formula & space group & case & method & result & lab value \\
\hline
scheelite-type LaAsO4 & - & - & r2SCAN & highest hole effective mass in any crystal direction 7.06 m₀; energy separation between the highest and second-highest valence bands at the VBM k-point 0.00 eV; closest approach in energy of the next band to the lowest conduction band in the vicinity of the CBM 0.45 eV; closest approach in energy of the top valence band to the next lower band around the VBM 0.00 eV & - \\
CsAuBr2Cl & I4/mmm, tetragonal & - & r²SCAN+rVV10 & net spin moment 0.00 Bohr magnetons per atom & - \\
V4O7F & Cm & - & r²SCAN+U fit to orders, Monte Carlo & T_C from J_ij fitted to energies of spin configurations 197 K & - \\
UTeO6 & P2_1/c, monoclinic & - & HSE06+D3 & calculated smallest direct gap 4.52 eV; mass density 6.12 g/cm^3; ΔE vs. competing phases 101 meV/atom & - \\
CaMgSn2O6 & R3 & - & r2SCAN & ε_elec from r2SCAN 3.83 & - \\
EuIr4B4 & P4_2/n, tetragonal & - & PBE & calculated energy gap 0.00 eV & - \\
Be10O7N2 & R3m, rhombohedral & - & PBE & formation energy from the elements -2.27 eV per atom & - \\
SrLa3Co2O8 & Cm, monoclinic & - & r²SCAN+U & mass density 6.71 g/cm^3; ΔE vs. competing phases -16 meV/atom & - \\
CaLa3H8 & Pm-3m & - & PBEsol & temperature coefficient of resistivity (TCR) due to electron-phonon scattering at room temperature 0.40 % per K & - \\
MnSiB & Cmcm & - & PBE & shear modulus G 128 GPa; E 317 GPa & - \\
AlB2-type ScB2 & - & at 10 GPa & PBEsol & Debye temperature derived from elastic moduli 1172 K & ScB2 (P6/mmm) at ambient pressure: Debye temperature = 550 K (calorimetric, low temperature, acoustic modes only convention, low-temperature heat capacity) \\
magnesium-doped GaAs with a dopant concentration of 10^17.2 cm⁻³, grown at 520 °C and anion share 0.6 & - & - & HSE (33% exact exchange) defect energies in mass action & log₁₀ of the hole density in cm⁻³ 17.17; supersaturation (μ − μ_sat) -0.171 eV & - \\
ordered In0.5Ga0.25Al0.25N & Pm, monoclinic & +2% uniaxial strain along [001], other dimensions held & PBEsol & E_strain 3.928 meV/atom; axial stress under uniaxial loading (tensile positive) 4.936 GPa & - \\
PdB & Pnma & - & WC & calculated energy gap 0.00 eV & - \\
KSbCl4 & P2/c, monoclinic & - & the Bethe-Salpeter equation (on r²SCAN's bands) & BSE binding energy of the lowest singlet exciton 1.239 eV; energy of the first bright exciton relative to the lowest singlet exciton 73 meV; first bright exciton's total oscillator strength 3.79 per nm³; first bright exciton's oscillator strength in its most strongly absorbed polarisation 11.4 per nm³; singlet–triplet energy gap ΔE_ST 635.8 meV & - \\
Sr3SiO3 & I-42m, tetragonal & - & r2SCAN & net spin moment 0.00 Bohr magnetons per atom & - \\